Q: What does r²SCAN+rVV10 with HSE06 band edges give for Al3Sc(111) on a wolframite-type MgWO4(010) substrate?
A: The n-type Schottky barrier is 0.46 eV.

Task: estimate the r²SCAN with HSE06 band edges result for TiGe2 on CdZnTe2(110) (remark: this method failed a lab check: a barrier's change between two contacts on one III–V crystal; this method failed a lab check: a barrier's change between two nitrides or other such compounds on Si or Ge).
Answer: n-type Schottky barrier 0.517 eV and p-type Schottky barrier 0.960 eV

Q: What does r²SCAN+rVV10 with HSE06 band edges give for Pm-3m NiAl(110) on Fm-3m NiO(100) (remark: this method failed a lab check: a barrier's change between two metals on one substrate)?
A: The n-type Schottky barrier is 2.54 eV and the p-type Schottky barrier is 2.08 eV.

Task: estimate the r²SCAN+rVV10 with HSE06 band edges result for P63/mmc Sr(0001) on P41212 SiO2(101) (remark: this method failed a lab check: a barrier's change between two metals on one substrate).
Answer: n-type Schottky barrier 1.78 eV and p-type Schottky barrier 5.77 eV

Task: estimate the r²SCAN+rVV10 with HSE06 band edges result for Ni(001) on a scheelite-type PbWO4(101) substrate.
Answer: n-type Schottky barrier 1.78 eV

Task: estimate the r²SCAN+rVV10 with HSE06 band edges result for CoSi2(110)/single-layer GaSe (remark: this method failed a lab check: a barrier's change between two contacts, against spectra).
Answer: n-type Schottky barrier 0.992 eV and p-type Schottky barrier 2.00 eV

Task: estimate the r²SCAN+rVV10 with HSE06 band edges result for cubic LaSb(100) deposited on orthorhombic SrZnO2(101) (remark: this method failed a lab check: a barrier's change between two metals on one substrate).
Answer: n-type Schottky barrier 0.668 eV and p-type Schottky barrier 3.19 eV

Q: What does r²SCAN+rVV10 with HSE06 band edges give for Zn(0001)/single-layer α-In2Se3 (tetrahedral In down) (remark: this method failed a lab check: a barrier's change between two contacts, against spectra)?
A: The n-type Schottky barrier is 0.247 eV and the p-type Schottky barrier is 1.29 eV.

Task: estimate the r²SCAN with HSE06 band edges result for the TiSi2–Si(001) interface, with segregated Ga (remark: this method failed its lab check).
Answer: n-type Schottky barrier 0.49 eV and p-type Schottky barrier 0.63 eV

Q: What does r²SCAN+rVV10 with HSE06 band edges give for NiAl(110) on a rhombohedral perovskite-type LaAlO3(10−10) substrate?
A: The n-type Schottky barrier is 1.48 eV.

Task: estimate the r²SCAN with hybrid band edges result for amorphous Hf0.8B0.2O1.38N0.35 on GaN (remark: a learned potential made the glass; this method failed a lab check: barrier for electrons).
Answer: electron tunneling barrier 1.559 eV

Task: estimate the r²SCAN with hybrid band edges result for the amorphous Al0.5Ta0.5O1.22N0.52/4H-SiC interface (remark: a learned potential made the glass; this method failed a lab check: barrier for electrons).
Answer: electron tunneling barrier -0.135 eV

Q: What does r²SCAN+rVV10 with HSE06 band edges give for Os(0001) on a GeO2(0001) (quartz type) substrate?
A: The n-type Schottky barrier is 0.84 eV.

Task: estimate the r²SCAN with HSE06 band edges result for LaPd5 on AlP(001) (remark: this method failed its lab check).
Answer: n-type Schottky barrier 0.75 eV and p-type Schottky barrier 1.50 eV

Task: estimate the r²SCAN+rVV10 with HSE06 band edges result for Pt(111) on a HfO2(−111) (baddeleyite type) substrate.
Answer: n-type Schottky barrier 2.75 eV
Experiment gives Pt on HfO2 a Schottky barrier for electrons of 3.3 eV (film, from band gap minus valence band offset, XPS).

Task: estimate the r²SCAN with HSE06 band edges result for the Ho–3C-SiC(110) interface (remark: this method failed its lab check; 4f levels left out).
Answer: n-type Schottky barrier 0.73 eV and p-type Schottky barrier 1.49 eV

Task: estimate the r²SCAN+rVV10 with HSE06 band edges result for tetragonal TiAlN2(110) [rock salt (100)] deposited on γ-Li3PO4(101), coincidence cell 2 (remark: this method failed a lab check: a barrier's change between two metals on one substrate).
Answer: n-type Schottky barrier 2.17 eV and p-type Schottky barrier 5.79 eV

Q: What does r²SCAN with HSE06 band edges give for the La2Sb–Si(001) interface (remark: this method failed its lab check)?
A: The n-type Schottky barrier is 0.20 eV and the p-type Schottky barrier is 0.92 eV.

Task: estimate the r²SCAN+rVV10 with HSE06 band edges result for NbS2/single-layer antimonene (remark: this method failed a lab check: a barrier's change between two contacts, against spectra).
Answer: n-type Schottky barrier 1.466 eV and p-type Schottky barrier 0.003 eV

Q: What does r²SCAN+rVV10 with HSE06 band edges give for L12 NbIr3(100) deposited on monoclinic B4C(010) (remark: this method failed a lab check: a barrier's change between two metals on one substrate)?
A: The n-type Schottky barrier is 2.19 eV and the p-type Schottky barrier is 1.60 eV.

Q: What does r²SCAN give for Cl in an interstitial position at the interface of a C54-phase TiSi2(111) film with Si(001) (at a coverage of 1.12 × 10¹⁴ atoms cm⁻²) (remark: another sort of site lies lower; a lone dopant may differ; an idealized interface; this method failed its lab check)?
A: The electron SBH is 0.39 eV and the φB,p is 0.39 eV.

Task: estimate the r²SCAN+rVV10 with HSE06 band edges result for fcc Ag(100) deposited on orthorhombic BaZnOS(010) (remark: this method failed a lab check: a barrier's change between two metals on one substrate).
Answer: n-type Schottky barrier 0.72 eV and p-type Schottky barrier 2.66 eV

Q: What does r²SCAN with HSE06 band edges give for the Er–3C-SiC(001) interface (remark: this method failed its lab check; 4f levels left out)?
A: The n-type Schottky barrier is 0.37 eV and the p-type Schottky barrier is 1.85 eV.
As measured, Er on SiC (6H) has a Schottky barrier for electrons of 1.2 eV (single crystal, (0001) face, 298 K, n-type, Si-face, XPS).

Q: What does r²SCAN+rVV10 with HSE06 band edges give for Mg(10-10)/single-layer WS2 (remark: this method failed a lab check: a barrier's change between two contacts, against spectra)?
A: The n-type Schottky barrier is 0.394 eV and the p-type Schottky barrier is 1.67 eV.